Simulation summary

At the r²SCAN level, strontium zinc arsenide (SrZn2As2) [P-3m1] shows an electron effective mass of 0.17 m₀.
According to HSE06+SOC, electrons as charge carriers in AgCN4H4 [P-1] has a peak thermoelectric power factor per relaxation time at 300 K for a thermopower magnitude of 100 μV/K or more of 11 ×10¹⁰ W/(m K² s).
At the r2SCAN+U level, K2NiO6Te [R3] shows an in-plane (ab) electron effective mass of 2.6 m₀.
According to r²SCAN, intermetallic IrPd2Zn4 [I4/mmm] has a n(Ir 5d) per atom summed over filled states of 8.6, a centre of gravity of the occupied Ir 5d states with respect to the Fermi energy of -2.58 eV, a n(Pd 4d) per atom summed over filled states of 9.6, a centre of gravity of the occupied Pd 4d states with respect to the Fermi energy of -3.36 eV, a n(Zn 3d) per atom summed over filled states of 10 and a centre of gravity of the occupied Zn 3d states with respect to the Fermi energy of -7.30 eV.
According to r²SCAN, CoGe2 [Cmce] has a S11 at 0 K of 5.39 1/TPa, a S22 at 0 K of 4.95 1/TPa, a S33 at 0 K of 4.92 1/TPa, a S12 at 0 K of -1.46 1/TPa, a S13 at 0 K of -1.38 1/TPa and a S23 at 0 K of -1.22 1/TPa.
At the r2SCAN+rVV10 level, C4H8CuN2O4 [P21/c] shows a magnetic moment per atom of 0.03 μB/atom.
At the r2SCAN+SOC level, holes in Cs2Al2Si3O10 [Fdd2] shows a S (600 K, doping 1e+18 cm⁻³) of 750 μV/K, a S (600 K, doping 1e+19 cm⁻³) of 551 μV/K, a S (600 K, doping 1e+20 cm⁻³) of 353 μV/K and a S (600 K, doping 1e+21 cm⁻³) of 156 μV/K.
According to the study of a defect (r2SCAN, against HSE06's band edges), Cl_S in vysotskite (PdS) has a defect formation energy at mid-gap under the most favorable growth conditions of 0.07 eV.
At the r²SCAN level, barium nickel germanide (BaNiGe) [P213] shows a ħω_p of 2.20 eV, a Fermi-surface rms average of v_F of 4.33 ×10⁵ m/s and a ρλ of 44.5 ×10⁻¹⁶ Ω m².
According to r²SCAN, intermetallic Sr4Pt2Zn3 [C2/m] has a bulk modulus B of 34 GPa.
At the r2SCAN+SOC level, electrons as charge carriers in iridium antimonide (IrSb2) [P21/c] (remark: The undoped crystal's own electrons and holes change the coefficient by 10 μV/K or more up to 10¹⁸ per cm³ at 600 K and up to 10²⁰ at 900 K, and the second set's often at heavier doping and lower temperature too. Those values, of which some even have their sign reversed, hang on the gap, and on giving electrons and holes the same relaxation time. HSE06 gives these bands a gap of 0.81 eV) shows a (S²σ/τ)_max at T = 300 K of 25 ×10¹⁰ W/(m K² s), a (S²σ/τ)_max at T = 600 K of 56 ×10¹⁰ W/(m K² s) and a (S²σ/τ)_max at T = 900 K of 78 ×10¹⁰ W/(m K² s).
At the r2SCAN+U level, Al2MnO4 spinel [Fd-3m] shows a magnetic moment per atom of 0.00 μB/atom.
At the r²SCAN level, ordered Hf1.5Ti1.5Al [Pmmm] shows a n(Hf 5d) per atom summed over filled states of 3.2, a centre of gravity of the occupied Hf 5d states with respect to the Fermi energy of -1.75 eV, a n(Ti 3d) per atom summed over filled states of 2.9, a centre of gravity of the occupied Ti 3d states with respect to the Fermi energy of -1.28 eV, a n(Al 3p) per atom summed over filled states of 2.5 and a centre of gravity of the occupied Al 3p states with respect to the Fermi energy of -2.59 eV.
At the r²SCAN level, intermetallic V6NiRu [Pm-3] shows a ħω_p of 3.24 eV, a Fermi-surface rms average of v_F of 2.83 ×10⁵ m/s and a ρλ of 14.1 ×10⁻¹⁶ Ω m².
At the r²SCAN level, yttrium rhodium phosphide (Y2Rh5P2) [P4/mmm] (remark: metallic, and in good metals electrons carry most of the heat) shows a bulk/shear modulus ratio of 1.87, a longitudinal speed of sound of 5.60 km s⁻¹, a shear wave velocity of 3.13 km s⁻¹, a v_m of 3.48 km s⁻¹, a Debye temperature T_D of 411 K and a glass limit of κ_lat of 1.0 W m-1 K-1.
At the r2SCANh level, Ag32ClN15O16S8 [P1] shows a theoretical band gap of 1.76 eV.
According to DFT-LDA, Bi2SSeTe [P21/m] has a softest optical mode frequency at q = 0 (negative if unstable) of 42.52 cm^-1.
According to GGA-PBEsol, barium silver arsenide (Ba2AgAs) [R-3m] has a softest optical mode frequency at q = 0 (negative if unstable) of 57.92 cm^-1.
At the HSE06+SOC level, calcium tin selenide (CaSn5Se6) [C2/m] shows a Seebeck coefficient α at 300 K without doping of 19 μV/K, a Seebeck coefficient α at 600 K without doping of 15 μV/K and a Seebeck coefficient α at 900 K without doping of 10 μV/K.
At the r²SCAN level, tantalum selenide (Ta2Se3) [P21/m] shows a DOS at E_F with SOC of 0.36 per eV per atom.
According to HSE, Cu3Ta7O19 [P63/m] has a theoretical band gap of 2.45 eV.
According to r2SCAN with HSE06 band edges, a NiSb/ZnTe(001) stack (remark: this method failed a lab check: a barrier's change between two contacts on one III–V crystal; this method failed a lab check: a barrier's change between two nitrides or other such compounds on Si or Ge) has a Schottky barrier height for electrons of 1.45 eV and a Schottky barrier height for holes of 0.514 eV.
At the r2SCAN+rVV10 level, Ba4P2O [Cmce] shows a c-axis hole effective mass of 0.77 m₀, a hole effective mass along the a axis of 1.2 m₀ and a b-axis hole effective mass of 1.2 m₀.
At the r²SCAN level, As2SeTh2 [P-3m1] shows a volume of 27.7 Å³/atom.